Q: What does PBEsol+DMFT give for Y2NiGa in No. 123 (using the Sc2NiGa cell parameters)?
A: The electronic specific heat coefficient Cel/T is 5.008 mJ/(mol K²).